{"formula": "tetragonal WFe₅Al₄", "sg": "P4/mmm, No. 123", "xc": "r²SCAN", "E_above_hull [meV/atom]": 83, "cohesive energy [eV per atom]": 4.70, "D(E_F) [per eV per atom]": 0.52, "band-structure Sommerfeld coefficient γ_band [mJ/(mol K²)]": 12.2, "density [g cm⁻³]": 7.48, "formation energy with SOC [eV per atom]": -0.130}
{"formula": "orthorhombic CaPd₆Ag₆", "sg": "Immm, No. 71", "xc": "r²SCAN", "E_above_hull [meV/atom]": 37, "cohesive energy [eV per atom]": 3.57, "D(E_F) [per eV per atom]": 0.35, "band-structure Sommerfeld coefficient γ_band [mJ/(mol K²)]": 10.5, "density [g cm⁻³]": 9.65}
{"formula": "CaAu4Al", "sg": "Cmcm", "xc": "r²SCAN", "E_above_hull [meV/atom]": 80, "cohesive energy [eV per atom]": 3.75, "D(E_F) [per eV per atom]": 0.27, "band-structure Sommerfeld coefficient γ_band [mJ/(mol K²)]": 3.84, "density [g cm⁻³]": 12.17, "formation energy with SOC [eV per atom]": -0.528}
{"formula": "ScInSn2", "sg": "P4/mmm", "xc": "r²SCAN", "E_above_hull [meV/atom]": 83, "cohesive energy [eV per atom]": 3.52, "D(E_F) [per eV per atom]": 0.44, "band-structure Sommerfeld coefficient γ_band [mJ/(mol K²)]": 4.12, "density [g cm⁻³]": 6.93, "formation energy with SOC [eV per atom]": -0.285}
{"formula": "monoclinic Cu₃Au₂Al₂", "sg": "C2/m, No. 12", "xc": "r²SCAN", "E_above_hull [meV/atom]": 58, "cohesive energy [eV per atom]": 3.88, "D(E_F) [per eV per atom]": 0.26, "band-structure Sommerfeld coefficient γ_band [mJ/(mol K²)]": 4.27, "density [g cm⁻³]": 10.75, "formation energy with SOC [eV per atom]": -0.229}
{"formula": "Na5(CN2)3", "sg": "Im-3m", "xc": "r²SCAN", "E_above_hull [meV/atom]": 70, "cohesive energy [eV per atom]": 4.52, "D(E_F) [per eV per atom]": 0.36, "band-structure Sommerfeld coefficient γ_band [mJ/(mol K²)]": 11.9, "density [g cm⁻³]": 2.12}
{"formula": "cubic CaV₂Al₂₀", "sg": "Fd-3m, No. 227", "xc": "r²SCAN", "E_above_hull [meV/atom]": 0.0, "cohesive energy [eV per atom]": 3.80, "D(E_F) [per eV per atom]": 0.30, "band-structure Sommerfeld coefficient γ_band [mJ/(mol K²)]": 16.1, "density [g cm⁻³]": 3.01}
{"formula": "CeCu2Sn2", "sg": "P4/nmm", "xc": "r²SCAN", "E_above_hull [meV/atom]": 0.0, "cohesive energy [eV per atom]": 4.10, "D(E_F) [per eV per atom]": 0.46, "band-structure Sommerfeld coefficient γ_band [mJ/(mol K²)]": 5.45, "density [g cm⁻³]": 7.93, "formation energy with SOC [eV per atom]": -0.438}
{"formula": "orthorhombic Cu₆AuGa₂", "sg": "Immm, No. 71", "xc": "r²SCAN", "E_above_hull [meV/atom]": 67, "cohesive energy [eV per atom]": 3.64, "D(E_F) [per eV per atom]": 0.29, "band-structure Sommerfeld coefficient γ_band [mJ/(mol K²)]": 6.12, "density [g cm⁻³]": 9.85, "formation energy with SOC [eV per atom]": -0.041}
{"formula": "Sr3Pd4Ge2", "sg": "C2/m", "xc": "r²SCAN", "E_above_hull [meV/atom]": 41, "cohesive energy [eV per atom]": 3.99, "D(E_F) [per eV per atom]": 0.49, "band-structure Sommerfeld coefficient γ_band [mJ/(mol K²)]": 10.44, "density [g cm⁻³]": 6.50}
{"formula": "hexagonal Y₂IrSi₃", "sg": "P6₃/mmc, No. 194", "xc": "r²SCAN", "E_above_hull [meV/atom]": 0.0, "cohesive energy [eV per atom]": 5.90, "D(E_F) [per eV per atom]": 0.24, "band-structure Sommerfeld coefficient γ_band [mJ/(mol K²)]": 3.48, "density [g cm⁻³]": 6.58, "formation energy with SOC [eV per atom]": -1.000}
{"formula": "tetragonal Y₃ScAg₂", "sg": "P4/mmm, No. 123", "xc": "r²SCAN", "E_above_hull [meV/atom]": 35, "cohesive energy [eV per atom]": 3.87, "D(E_F) [per eV per atom]": 0.78, "band-structure Sommerfeld coefficient γ_band [mJ/(mol K²)]": 10.98, "density [g cm⁻³]": 5.64}